First-principles data

PET-OMat-S (machine-learned potential) predicts that monoclinic Sr2AgAuO4 (C2/m, #12) has a lowest q = 0 optical phonon frequency ν_opt (minus sign if imaginary) of 51.72 cm-1.